First-principles data

When Zn7Cu (Fmmm) is calculated with DFT (PBEsol) (remark: without LO-TO splitting), the ω_max(Γ) is 214 1/cm.
When SnHg3STe3 (P3m1) is calculated with r2SCAN meta-GGA, the V/N is 34.0 Å³/atom.
We ran r2SCAN+rVV10 on Be5ZnAs2Se3 (C2221) and found that its bulk modulus B_0 is 81 GPa.
We ran r2SCAN with spin–orbit coupling on CB electrons in Cu2ZnSnSeS3 (P1) (remark: The undoped crystal's own electrons and holes change the coefficient by 10 μV/K or more up to 10¹⁸ per cm³ at 600 K and up to 10¹⁹ at 900 K, and the second set's often at heavier doping and lower temperature too. Those values hang on the gap, and on giving electrons and holes the same relaxation time. r2SCAN usually makes a gap too narrow. HSE06 gives these bands a gap of 1.16 eV) and found that its S at carrier concentration 1e+18 cm⁻³ and T = 900 K is -154 uV/K, its S at carrier concentration 1e+19 cm⁻³ and T = 900 K is -200 uV/K and its S at carrier concentration 1e+20 cm⁻³ and T = 900 K is -141 uV/K.
We ran an optimally tuned hybrid (PBE-based, with a spin-orbit correction) on rock salt strontium oxide and found that its calculated difference between the minimum direct gap and the fundamental gap with the optimally tuned hybrid functional is 0.08 eV.
When brownmillerite Sr2Co2O5 (Ima2) is calculated with HSE06+D3, the enthalpy of formation is -2.13 eV atom⁻¹.
When Ga6AlN3As4 (R3m) (on the lattice of In6AlN3As4) is calculated with r2SCAN meta-GGA, the density of states N(E) averaged over approximately E_F ± 0.4 eV is 0.353 states/eV per atom.
We ran r2SCAN+U on MgV4O10 (Pmm2) and found that its largest on-site spin moment (sphere-integrated) is 0.70 Bohr magnetons and its ΔE (lowest non-altermagnetic order minus lowest altermagnetic order) is -2.4 meV per magnetic atom.
Experimentally, La(OH)3 (P63/m) has a density of 4.45 g/cm³ (hexagonal). We ran r2SCAN meta-GGA on hexagonal lanthanum hydroxide and found that its E_hull is 0.0 meV per atom, its E_coh is 4.87 eV atom⁻¹ and its density ρ is 4.42 g/cc.
When SrPd4Bi (F-43m) is calculated with r2SCAN meta-GGA, the strontium electric field gradient (V_zz) is 0.00 ×10²¹ V/m², the palladium electric field gradient (V_zz) is -8.01 ×10²¹ V/m², the η_Q(Pd) is 0.00, the Pd NQCC (absolute value) is 128 MHz, the max. NQR freq. (Pd) is 38.4 MHz and the bismuth electric field gradient (V_zz) is 0.00 ×10²¹ V/m².
We ran r2SCAN meta-GGA on ZnZr4N2S (P-6m2) and found that its CIE 1976 lightness is 78, its CIE a* is 0.00, its b* coordinate in CIELAB colour space is 5 and its CIELAB chroma C* is 5.
We ran r2SCAN meta-GGA on Ti2TaMoC3 (P-1) (+1% biaxial strain in the (010) plane, other dimensions held) and found that its density of states N(E) averaged over approximately E_F ± 0.4 eV is 0.424 states/eV per atom, its strain energy E_s is 3.968 meV per atom and its ⟨σ_∥⟩ (tension positive) is 5.244 GPa.
We ran r2SCAN meta-GGA on HfZr2C2 (C2/c) and found that its orbital-resolved DOS at E_F for Hf 5d (eV⁻¹ per Hf atom) is 0.51, its orbital-resolved DOS at E_F for Zr 4d (eV⁻¹ per Zr atom) is 0.74 and its orbital-resolved DOS at E_F for C 2p (eV⁻¹ per C atom) is 0.086.
We ran r2SCAN meta-GGA on Sc2TiGa9 (P4/mmm) and found that its unscreened Drude ħω_p is 5.78 eV, its lowest of the three principal unscreened plasma energies is 5.70 eV, its position of the lowest plasmon resonance is 14.80 eV, its −ε′/ε″ (633 nm) is 0.00, its solar absorptance at zero transmittance is 34 % and its visible light transmission (VLT) through a 10 nm film is 13 %.
We ran r2SCAN meta-GGA on CeZr2C2N (P4/nmm) and found that its modulus of elasticity in shear is 121 GPa and its elastic modulus is 298 GPa.
When NiIr2 (P-3m1) (on the lattice of RuIr2) is calculated with HSE06 hybrid DFT, the net magnetic moment μ is 0.38 Bohr magnetons per atom.